Within PET-OMat-S (machine-learned potential), hexagonal gallium aluminum nitride GaAl2N3 (P63mc) (-0.5% (0001) biaxial strain) is found to have a strain energy of 0.765 meV atom⁻¹ and a half-trace of the in-plane stress tensor (compression negative) of -2.247 GPa. Within PBEsol, monoclinic SnPbZnMgS4 (P2/m) (+2.4% axial strain in the [010] direction) is found to have a strain energy of 2.434 meV atom⁻¹ and a σ (uniaxial, tension positive) of 1.549 GPa.